Computed values

When AuBrCl [P2_1/m, monoclinic] is calculated with HSE06+D3(BJ), the lowest optical phonon at the zone centre (negative if imaginary) is 16.40 cm⁻¹.